{"formula": "Ag2CdSnS4", "sg": "Pm", "case": "interstitial H", "xc": "r2SCAN+rVV10, against HSE06's band edges", "H⁺ interstitial formation energy at the valence band edge [eV]": 0.10}